CrMnRuSi [F-43m] | r²SCAN | volume of the conventional unit cell: 204.6 Å³ | number of atoms in the cell: 16